We ran r²SCAN+U on SrCo2(AsO4)2 (P-1) and found that its net moment is 0.00 μB/formula unit.
We ran DFT (r2SCAN) on LaLuPd2Si6 (P4mm) and found that its total magnetization per formula unit is 0.00 μB.
When B3BeKN4 (P-6m2) is calculated with DFT (r2SCAN), the total spin moment per formula unit is 0.00 μB.
We ran DFT (r2SCAN) on CrNb2Rh9 (P4/mmm) and found that its net magnetic moment is 0.00 μB/formula unit.